DFT results

Calculations on the (11-20) surface of PtNi2Cu3 [P-6m2] (5.2 Å film) with DFT (r2SCAN) (remark: doubtful) yield a magnetic moment per atom of 0.19 μB per atom. With r²SCAN-L, we obtain for Co7Ag [Fmm2] a magnetic moment per atom of 1.45 μB per atom. With rVV10, we obtain for a nanosheet of MnSbTe [P3m1] (2-layer stack) a magnetic moment per atom of 0.92 μB per atom. Calculations on CaV3O5 [Cmcm] with hybrid DFT (HSE06) yield a magnetic moment per atom of 0.00 μB per atom. With r²SCAN+U, we obtain for V3Si2O8 [Pc] a magnetic moment per atom of 0.00 μB per atom. With DFT (PBEsol), we obtain for PtCo5Al6 [Cmmm] a magnetic moment per atom of 0.12 μB per atom. With r²SCAN+U, we obtain for PbNi(SeO3)2 [Pnma] a magnetic moment per atom of 0.00 μB per atom. With r²SCAN+U, we obtain for K4CaMn3F12 [Im-3m] a magnetic moment per atom of 0.00 μB per atom. With DFT (r2SCAN), we obtain for a nanosheet of Mo3S4Se2 a magnetic moment per atom of 0.14 μB per atom. Calculations on YSc4Al2 [R-3m] with DFT (r2SCAN) yield a magnetic moment per atom of 0.00 μB per atom. With DFT (r2SCAN), we obtain for ZrGeSiO6 [P312] a magnetic moment per atom of 0.00 μB per atom. With DFT (r2SCAN), we obtain for FePd6Sb [P4/mmm] a magnetic moment per atom of 0.00 μB per atom. With DFT (r2SCAN), we obtain for Ba2MgGa [Cmcm] a magnetic moment per atom of 0.12 μB per atom. With DFT (r2SCAN), we obtain for Nb2Co6B [Fm-3m] a magnetic moment per atom of 0.00 μB per atom. Calculations on BaPdIO6 [C2] with DFT (r2SCAN) yield a magnetic moment per atom of 0.00 μB per atom. With DFT (r2SCAN), we obtain for B2 PdCu [Pm-3m] a magnetic moment per atom of 0.00 μB per atom. With r²SCAN+U, we obtain for CsNaUCl6 [P-31c] a magnetic moment per atom of 0.22 μB per atom. With DFT (r2SCAN), we obtain for ScFeRu4Ga2 [P4/mmm] a magnetic moment per atom of 0.00 μB per atom. Calculations on Cs2OsCl2Br4 [I4/mmm] with DFT (r2SCAN) yield a magnetic moment per atom of 0.22 μB per atom. With DFT (r2SCAN), we obtain for Rb2CrPu3O12 [C2/m] a magnetic moment per atom of 0.44 μB per atom. With DFT (r2SCAN), we obtain for Rh6BeAl5 [P4/mmm] a magnetic moment per atom of 0.00 μB per atom. With DFT (r2SCAN), we obtain for LiZnAsO4 [Imma] a magnetic moment per atom of 0.00 μB per atom. With rev-vdW-DF2, we obtain for thallium antimony telluride (TlSbTe2) [R-3m] a magnetic moment per atom of 0.00 μB per atom. Calculations on Ba8AuAs5 [I-4] with r²SCAN+rVV10 yield a magnetic moment per atom of 0.00 μB per atom. Calculations on RbK2CuF6 [P21/c] with DFT (r2SCAN) yield a magnetic moment per atom of 0.00 μB per atom. With DFT (r2SCAN), we obtain for ordered Sr1.5Ca1.5Ga2 [Amm2] a magnetic moment per atom of 0.03 μB per atom. With DFT (r2SCAN), we obtain for YMg6Ti [P4/mmm] a magnetic moment per atom of 0.00 μB per atom. Calculations on BaV4O9 [P4/n] with r²SCAN+U yield a magnetic moment per atom of 0.00 μB per atom. Calculations on La4P3Se [Cmmm] with DFT (r2SCAN) yield a magnetic moment per atom of 0.00 μB per atom. With r²SCAN+U+rVV10, we obtain for molybdenum tetrafluoride (MoF4) [Fmmm] a magnetic moment per atom of 0.00 μB per atom. With DFT (r2SCAN), we obtain for CrIr [P-6m2] a magnetic moment per atom of 0.00 μB per atom. With DFT (r2SCAN), we obtain for MoCoNi2 [Cmcm] a magnetic moment per atom of 0.00 μB per atom.